First-principles data

[HSE06] ordered Sn₀.₅Ge₀.₅S₀.₂₅Te₀.₇₅ (No. 6): computed largest spacing between adjacent energy levels near the Fermi level = 0.851 eV, computed energy gap between occupied and unoccupied states = 0.851 eV
[r2SCAN] TiNbB₂ (No. 38): partial DOS of Ti 3d states at EF per eV and Ti atom = 0.75, partial DOS of Nb 4d states at EF per eV and Nb atom = 0.63, partial DOS of B 2p states at EF per eV and B atom = 0.075
[MACE-MPA-0 (machine-learned potential)] BaAlCuS3 (Cmcm) (remark: without LO-TO splitting): highest Γ-point phonon frequency = 301 cm-1
[r2SCAN+rVV10] C6H5F3N2OS (Pnma): conduction-band density-of-states effective mass = 18 mₑ, effective density of states in the conduction band at room temperature = 1.9e+21 cm^-3, energy separation to the next conduction band = 0.00 eV, effective mass (holes) = 13 mₑ, m*_DOS,h = 14 mₑ, effective valence band density of states (300 K) = 1.3e+21 cm^-3
[r2SCAN] CaLa₂Zn₄Si₄ (No. 71): interband imaginary permittivity ε″ at 3 eV = 17, interband imaginary permittivity ε″ at 5 eV = 8.3
[r2SCAN] BaB2S6 (Cmce): bulk modulus B0 = 32 GPa
[r2SCAN] Ag2CuSnS4 (I-4), In substituting for Sn, 1 in 4: density of states within about 0.4 eV of the Fermi energy = 0.587 states/eV per atom
[r2SCAN] AgCoI₄ (No. 5) (remark: doubtful: it includes the strain energy of another functional's geometry): formation energy from the elements = -0.36 eV atom⁻¹
[r2SCAN] CaCu₃Ga₂Ru₂O₁₂ (No. 12): volume = 10.0 A^3/atom
[LDA] In₅GaNAs₅ (No. 8), under 2 GPa pressure: volume = 23.8 A^3/atom
[r2SCAN+rVV10] kesterite Cu₂ZnGeTe₄(101) surface, top layer a half layer of Cu, then Te and Zn and, on the other side, top layer a half layer of Cu, then Te, Cu, Te and Ge: mean surface energy γ = 0.58 J/m², azimuthally averaged mean surface stress (tensile > 0) = 0.0 N/m
[r2SCAN+rVV10] amorphous Al40Si30Mg23P7 oxide (remark: a learned potential made the glass): mean Born charge of Al = 2.73 e, mean Born charge of Mg = 2.07 e, mean Born charge of O = -1.71 e, mean Born charge of P = 3.43 e, mean Born charge of Si = 3.11 e
[r2SCAN] Rb₂SnF₈ (No. 12): conduction-band density-of-states effective mass = 38 mₑ, effective density of states in the conduction band at room temperature = 6e+21 cm^-3, energy separation to the next conduction band = 2.78 eV, effective mass (holes) = 13 mₑ, m*_DOS,h = 16 mₑ, effective valence band density of states (300 K) = 1.6e+21 cm^-3
[HSE06 + spin-orbit coupling] antiperovskite Ni₃InN, free holes: thermoelectric power (TEP) at room temperature with doping of 1e+18 per cubic centimetre = 8 μV/K, thermoelectric power (TEP) at room temperature with doping of 1e+19 per cubic centimetre = 8 μV/K, thermoelectric power (TEP) at room temperature with doping of 1e+20 per cubic centimetre = 8 μV/K, thermoelectric power (TEP) at room temperature with doping of 1e+21 per cubic centimetre = 9 μV/K
[r2SCAN] ZnGdPtGe2 (I-4m2), on the lattice of MgGdPtGe2: net spin moment = 1.41 μB per atom
[r2SCAN] RhPtAl (No. 107): hyperbolic window width = 0.00 eV, mean imaginary dielectric constant ε₂ due to interband transitions at wavelengths of 800 to 2500 nm = 33
[PET-MAD-S 1.6 (machine-learned potential)] Ta₂WB₂ (No. 127): lowest optical phonon frequency at Γ (imaginary shown as negative) = 134.1 cm-1
[r2SCAN+rVV10] C₁₀H₄CuN₅O₂ (No. 2): 2p orbital population per N atom (occupied states) = 3.6, mean energy of the filled nitrogen 2p states measured from the valence band edge = -5.40 eV, 1s orbital population per H atom (occupied states) = 0.6, mean energy of the filled hydrogen 1s states measured from the valence band edge = -6.62 eV
[HSE06] SrGeTeO6 (P312): computed bandgap energy = 5.25 eV
[HSE06+D3(BJ)] Sn₂SiS₃Se₃ (No. 156), in the unit cell of Sn₂GeS₃Se₃: lowest optical phonon frequency at Γ (imaginary shown as negative) = 24.26 cm-1
[PBEsol] ZnBr₃ (No. 5): lowest optical phonon frequency at Γ (imaginary shown as negative) = 28.34 cm-1, mean electronic dielectric constant ε∞ = 3.819, isotropically averaged refractive index n(λ → ∞) = 1.954
[r2SCAN+rVV10] Cs₂Zr₇CCl₁₈ (No. 148): Zr–C nearest-neighbor distance = 2.25 angstrom, Zr–Cl nearest-neighbor distance = 2.54 angstrom, Cs–Cl nearest-neighbor distance = 3.57 angstrom
[r2SCAN] ordered Hf₀.₅Ti₂.₅C₂ (No. 12): formation energy from the elements = -0.82 eV atom⁻¹
[r2SCAN] X1-Tm₂SiO₅ (remark: 4f levels left out): energy above the convex hull = 16 meV atom⁻¹, mass per unit volume = 7.68 g/cc
[r2SCAN with HSE06's shift] amorphous Ge39Sb23S38 (remark: a learned potential made the glass): refractive index n at λ = 1550 nm = 4.017
[r2SCAN+rVV10] C₁₀H₈N₈ (No. 2): computed bandgap energy = 2.82 eV
[r2SCAN+rVV10] Mg₂AgAlS₄ (No. 121): electron band mass = 0.26 mₑ
[r2SCAN] ZrCoNi₂ (No. 123): G-modulus = 94.3 GPa, Young's modulus E = 241 GPa, Poisson ratio (ν) = 0.28, mass per unit volume = 8.68 g/cc, bulk modulus (K) = 180 GPa, elastic anisotropy (universal index) = 0.32
[r2SCAN] FePd₃ (No. 166): G-modulus = 61 GPa, Young's modulus E = 164 GPa
[WC] Cd₅ZnSe₅Te (No. 25), gallium on the cadmium site (Ga_Cd) (site 5 of 5), 1 out of 10 (remark: doubtful: it includes the strain energy of another functional's geometry): substitution energy = 0.45 eV
[HSE06] FeSi-type OsSi(111) surface, top layer Os, then 3 Si, from the bulk band edges: surface IP = 4.94 eV
[r2SCAN] NbRuPdPt (No. 47): unsigned quadrupole coupling constant (QCC) of Ru = 48.2 MHz, highest nuclear quadrupole resonance frequency of ruthenium = 13.6 MHz, palladium electric field gradient (Vzz) = -3.19 ×10²¹ V/m², asymmetry parameter of the electric field gradient at Pd = 0.06, unsigned quadrupole coupling constant (QCC) of Pd = 51.0 MHz, highest nuclear quadrupole resonance frequency of palladium = 15.3 MHz